Computed values

We ran GGA-PBEsol on CrPdFe2Ni2 in Imm2 (remark: not the ground state; doubtful: two programs disagree under PBEsol) and found that its unit-cell volume is 142.7 Å³ and its number of atoms in the cell is 12.
We ran r²SCAN on Ba3 Pt2 Sn7 in Cmmm and found that its volume of the unit cell is 690.0 Å³ and its number of formula units Z is 2.
We ran r2SCAN+U on Co3 O7 P1 in R3m and found that its cell volume (hexagonal axes, Z = 3) is 367.3 Å³.
When cubic Mg2Ge is calculated with LDA, the volume of the unit cell is 248.2 Å³, the number of formula units Z is 4 and the volume per atom is 20.69 Å³.
We ran r²SCAN on Cu3 K3 Sb2 in R-3m and found that its unit cell volume (hexagonal axes, 24 atoms) is 675.6 Å³.
When Al5 Co1 Ni1 Ti1 in I4mm is calculated with HSE12s, the unit cell volume (Z = 2) is 214.6 Å³.
When Ir1 La1 O6 Sb1 in P-31c is calculated with SevenNet-l3i5 (machine-learned potential), the volume of the unit cell is 256.7 Å³, the number of formula units Z is 2 and the volume per atom is 14.26 Å³.
We ran LDA on La2 Mg1 O6 Sn1 in R-3 and found that its unit cell volume (hexagonal axes) is 374.2 Å³, its number of atoms in the cell is 30 and its volume per atom is 12.47 Å³.
We ran PET-OMat-S (machine-learned potential) on Al12 Cr1 Mo1 Ti2 in P4/mmm and found that its volume of the conventional unit cell is 244.1 Å³ and its number of formula units Z is 1.
We ran r²SCAN on K3BAs2 in C2/c and found that its unit cell volume is 745.4 Å³ and its number of formula units Z is 4.
When Au in R-3 is calculated with r2SCAN+rVV10, the cell volume (hexagonal axes) is 2279 Å³ and the number of atoms in the cell is 129.
We ran r²SCAN on Ca2 F1 N1 in Fd-3m and found that its unit cell volume (Z = 16) is 979.2 Å³.
We ran GGA-PBEsol on Au3 Er2 Ru1 Sn2 in P-4m2 and found that its cell volume V (Z = 1) is 158.6 Å³.
When F6 Na3 Ni1 in P-1 is calculated with r2SCAN+U, the unit cell volume (Z = 1) is 121.0 Å³.
When AgAlSe2 in P3m1 is calculated with r²SCAN, the unit cell volume (4 atoms) is 85.68 Å³.
We ran AM05 on Co1 Ni1 V6 in Pm-3 and found that its cell volume V (Z = 1) is 97.26 Å³.
We ran r²SCAN on Co7Si3 in R-3m and found that its unit cell volume (hexagonal axes, 30 atoms) is 317.4 Å³.
When Ga1 Ni1 V1 in P63/mmc is calculated with r²SCAN, the cell volume is 75.00 Å³ and the number of formula units Z is 2.
We ran optPBE-vdW on Cu3Y2AlO6 in C2/m and found that its volume of the conventional unit cell is 330.3 Å³ and its number of formula units Z is 2.
We ran r²SCAN on Al2 C2 La1 in P-3m1 and found that its conventional cell volume is 69.89 Å³ and its number of atoms in the cell is 5.
We ran r²SCAN on La1 Pd6 Te2 in I4mm and found that its unit cell volume (18 atoms) is 366.8 Å³.
When As1 Br2 Ca1 Cl1 Pb2 in P4/mmm is calculated with OFR2, the unit cell volume (Z = 1) is 214.2 Å³.
We ran GGA-PBE on ZnSiP2 in Pmm2 and found that its cell volume (4 atoms) is 77.31 Å³.
We ran HSEsol on Ag1 Li1 Sn1 Te2 in P4/nmm and found that its volume of the conventional unit cell (10 atoms) is 255.4 Å³.
We ran GGA-PBEsol on Pd2BC2 in I4/mmm and found that its unit cell volume is 101.7 Å³ and its number of atoms in the cell is 10.
When S1 Se2 Te1 Zn4 in Pm is calculated with GGA-PBEsol, the volume of the unit cell is 182.6 Å³, the number of formula units Z is 1 and the volume per atom is 22.82 Å³.
We ran r²SCAN on Al1 Co6 Ni1 in P4/mmm and found that its volume of the unit cell (Z = 1) is 88.86 Å³ and its volume per atom is 11.11 Å³.
When BaPtTe in P63/mmc is calculated with GGA-PBEsol, the cell volume V is 168.5 Å³ and the number of formula units Z is 2.
When Ge1 O8 Ti2 Zr1 in Cmm2 is calculated with HSE, the unit cell volume (Z = 2) is 255.6 Å³.
We ran HSE on Al1 Ga2 In1 Sb4 in Amm2 and found that its conventional cell volume (16 atoms) is 488.2 Å³.
When Gd2 Hf1 O5 in Cmcm is calculated with r²SCAN, the unit cell volume (Z = 4) is 512.6 Å³.
When O6 Pb2 Ti1 Zr1 in Fm-3m is calculated with GGA-PBE, the unit cell volume (40 atoms) is 540.7 Å³.